Computed values

## VWSSe3 in P3m1
PBE+D3(BJ) results
unit cell volume (6 atoms): 113.4 Å³
volume per atom: 18.90 Å³

## LaYGeMoO₈ in No. 82
DFT-HSE06 results
unit cell volume: 305.8 Å³
number of atoms in the cell: 24

## CdHgSSe in P3m1
Stillinger-Weber (force field) results
cell volume V: 105.5 Å³
number of formula units Z: 1

## Sr3CaMn2FeO10 in I4mm
DFT-r2SCAN results
unit-cell volume: 393.7 Å³
number of atoms in the cell: 34

## Tl₃HgRu₄O₁₄ in No. 166
DFT-r2SCAN results
unit-cell volume (hexagonal axes): 802.6 Å³
number of formula units Z: 3

## Hf2ScN in R3m
DFT-PBEsol results
cell volume (hexagonal axes, 12 atoms): 206.4 Å³

## CdAs₂ in No. 33
DFT-PBEsol results
conventional cell volume (Z = 4): 324.3 Å³
volume per atom: 27.03 Å³

## B₄N₃P in No. 215
DFT-r2SCAN results
conventional cell volume: 58.67 Å³
number of atoms in the cell: 8

## Fe₃B in No. 86
DFT-r2SCAN results
conventional cell volume: 315.8 Å³
number of formula units Z: 8
volume per atom: 9.870 Å³

## ScZr₃Si₄ in No. 44
DFT-PBE results
unit cell volume (Z = 2): 283.9 Å³
volume per atom: 17.74 Å³

## Ca2CoPtN in P4/mmm
DFT-HSE06 results
conventional cell volume (5 atoms): 86.85 Å³

## Rb₃ReO₄ in No. 44
DFT-PBEsol results
cell volume V (16 atoms): 349.7 Å³
volume per atom: 21.86 Å³

## Na2HgO2 in I4/mmm
DFT-r2SCAN results
unit-cell volume (10 atoms): 152.6 Å³

## KBaMo₆Te₆ in No. 174
DFT-PBEsol results
unit cell volume: 355.0 Å³
number of atoms in the cell: 14
volume per atom: 25.36 Å³

## TaNbN in No. 157
DFT-PBEsol results
unit cell volume (Z = 3): 118.4 Å³

## ScVO(BO₃) in No. 62
DFT-r2SCAN results
cell volume V (Z = 4): 291.5 Å³